compound	space group	case	functional	remark	result	lab value
ramsdellite-type titanium dioxide	-	at the lattice parameters of ZrO2	HISS+SOC	-	theoretical smallest direct gap 5.276 eV	unstrained TiO2 (anatase, I41/amd): smallest direct gap 3.5 eV
CaPbTeO6	P312	at the lattice parameters of SrPbTeO6	r²SCAN	-	theoretical smallest direct gap 2.239 eV	-
Sc2InAlN4	R-3m	-1.5% biaxial strain parallel to (0001)	r2SCAN+rVV10	-	theoretical smallest direct gap 2.370 eV	-
Ba2ZnO2Cl2	C2/m	at the lattice parameters of Sr2ZnO2Cl2	PBEsol+D3(BJ)	-	theoretical smallest direct gap 4.432 eV	-
tin disulfide	-	2D form	HSE06@PBE	-	theoretical smallest direct gap 2.705 eV	-
magnesium hexafluorogermanate	Fm-3m	at the lattice parameters of MgTiF6	SOGGA	-	theoretical smallest direct gap 5.243 eV	-
GeSi2	P-3m1	+1.5% biaxial strain parallel to (0001)	GFN1-xTB (tight binding)	-	theoretical smallest direct gap 0.652 eV	-
BaCa3Mg4Sb4H4	I4mm	-	PBEsol	doubtful: the gap is so narrow that the bands may be crossed or inverted	theoretical smallest direct gap 0.124 eV	-
YSi2TaO8	I-4m2	-	evGW0@PBEsol	-	theoretical smallest direct gap 6.026 eV	-
MgCd3Te4	I-42m	-	HSE06	-	theoretical smallest direct gap 1.934 eV; hole mass (harmonic mean over directions) 0.278 m_e	-
MgCdZn4O6	P3	-	r²SCAN	-	theoretical smallest direct gap 1.361 eV	-
sulfur trioxide	P21/c	-	PBEsol+D3(BJ)	-	theoretical smallest direct gap 5.505 eV	-
Pb3Te2Br2	C2/m	-	MS1	-	theoretical smallest direct gap 1.213 eV	-
C2H8ClNOGe	P-1	at 3 GPa	HSE06+D3	-	theoretical smallest direct gap 5.600 eV	-
vacancy-ordered double perovskite rubidium hexachloropalladate	-	-	SCAN	-	theoretical smallest direct gap 1.504 eV	-
ZrRu2Sn	Fm-3m	+1% biaxial strain in the (001) plane, other dimensions held	HISS	doubtful	theoretical smallest direct gap 0.824 eV	-